Simulation summary

crystal; space group; method; remark; electron effective mass m* [m_0]
Cs3Rb3ZnHg2Te3; Imm2; DFT-PBEsol; doubtful; 0.32
CsYP2Se4S3; C2; r2SCAN+rVV10; -; 0.60
TlH2PO3 (thallium dihydrogen phosphite); Pna21; DFT-r2SCAN; -; 0.72
potassium silver yttrium bromide (K2AgYBr6); P21/c; r2SCAN+rVV10; -; 0.85
In2Te5 (diindium pentatelluride); C2/c; r2SCAN, over all directions; -; 0.65
rubidium barium ruthenium oxide (Rb3Ba2RuO6); C2/m; DFT-r2SCAN; -; 7.90
GaSnO2F; P4mm; DFT-r2SCAN; -; 0.50
BaTiF6 (barium hexafluorotitanate); R-3m; r2SCAN+U+rVV10, without spin-orbit coupling, over all directions; -; 9.53
OsOF5; Pna21; r2SCAN+rVV10; -; 27.00
PbN2S2; P212121; r2SCAN+rVV10; -; 1.60
beryllium cadmium selenide (BeCd4Se5); I-4; DFT-r2SCAN; -; 0.13
Be2SeS; Imma; rVV10; -; 0.47